[DFT (r2SCAN)] palladium chromium oxide PdCrO₄ [C2/c]: E_form = -1.31 eV per atom
[r2SCAN+rVV10] InSnAsSe [P3m1]: me* = 0.13 m₀